| compound | symmetry | method | ΔE_f [eV/atom] |
|---|---|---|---|
| VLiTe2 | P63/mmc, hexagonal | DFT-HSE06 | -0.61 |